First-principles data

Compound & Space group & Theory & Remark & Result \\
\hline
ZrNb$_{5}$C$_{5}$ & C2/m & DFT-r2SCAN & - & cell volume 273.7 Å³; number of atoms in the cell 22 \\
PbGeAs$_{2}$ & I$\bar{4}$2d & DFT-r2SCAN & - & volume of the conventional unit cell 425.0 Å³; number of atoms in the cell 16 \\
Mg$_{3}$O$_{2}$S & Immm & r2SCAN+rVV10 & - & unit cell volume 148.9 Å³; number of formula units Z 2 \\
PtPd$_{5}$ & C2/m & MACE-MPA-0 (machine-learned potential) & - & unit-cell volume (Z = 2) 185.4 Å³; volume per atom 15.45 Å³ \\
In$_{4}$PAs$_{3}$ & R$\bar{3}$m & r2SCAN+D3(BJ) & - & cell volume V (hexagonal axes) 527.7 Å³; number of formula units Z 3 \\
In2GaAl2N5 & Cm & DFT-r2SCAN & - & conventional cell volume 249.3 Å³; number of formula units Z 2 \\
ZrZnBi & I4/mmm & r2SCAN+D3(BJ)+SOC & - & conventional cell volume 267.1 Å³; number of formula units Z 4 \\
Be$_{2}$Ti & P6/mmm & DFT-r2SCAN & - & volume of the unit cell 34.08 Å³; number of formula units Z 1; volume per atom 11.36 Å³ \\
Ho$_{2}$Pt$_{8}$B & Amm2 & DFT-r2SCAN & - & cell volume 374.0 Å³; number of formula units Z 2 \\
dibarium trisilicate & P2$_{1}$/c & DFT-r2SCAN & - & unit cell volume 818.8 Å³; number of atoms in the cell 52 \\
Na$_{3}$Hg & P6$_{3}$/mmc & r2SCAN+rVV10 & - & volume of the unit cell 235.4 Å³; number of atoms in the cell 8 \\
YZr$_{2}$N$_{3}$ & P$\bar{3}$m1 & DFT-r2SCAN & - & volume of the unit cell 76.56 Å³; number of atoms in the cell 6; volume per atom 12.76 Å³ \\
V$_{2}$MnIr$_{3}$ & P4/mmm & DFT-HSE06 & doubtful & conventional cell volume (6 atoms) 84.66 Å³ \\
Na$_{2}$CaSi & F$\bar{4}$3m & DFT-r2SCAN & - & volume of the conventional unit cell 388.2 Å³; number of atoms in the cell 16 \\
half-Heusler TiNiSi & - & DFT (LDA) & - & volume of the conventional unit cell 162.8 Å³; number of atoms in the cell 12 \\
NiCoO$_{2}$(OH)$_{2}$ & P1 & r2SCAN+U+rVV10 & - & cell volume (8 atoms) 62.80 Å³; volume per atom 7.850 Å³ \\
CuAl2-type AgIn$_{2}$ & - & PET-MAD-S 1.6 (machine-learned potential) & - & unit cell volume 270.2 Å³; number of atoms in the cell 12 \\
ZrScCo$_{4}$Si$_{4}$ & Cmmm & DFT-PBEsol & - & unit-cell volume 264.0 Å³; number of formula units Z 2 \\
AuAg$_{4}$In$_{3}$ & P$\bar{6}$m2 & DFT-PBEsol & - & cell volume 156.5 Å³; number of atoms in the cell 8 \\
K$_{3}$AuI$_{2}$ & I4/mmm & rev-vdW-DF2 & - & volume of the conventional unit cell (Z = 2) 503.0 Å³ \\
Ba$_{2}$BiInS$_{5}$ & Cmc2$_{1}$ & LAK & - & conventional cell volume (36 atoms) 1039 Å³ \\
RhCu & P4/nmm & DFT-r2SCAN & - & volume of the conventional unit cell (Z = 2) 50.83 Å³ \\
Nb$_{6}$WPd & I4/mmm & MACE-MPA-0 (machine-learned potential) & - & volume of the conventional unit cell 280.0 Å³; number of atoms in the cell 16 \\
rubidium lithium antimonide RbLi2Sb & R-3m & DFT-PBEsol & - & unit-cell volume (hexagonal axes, 12 atoms) 350.7 Å³; volume per atom 29.22 Å³ \\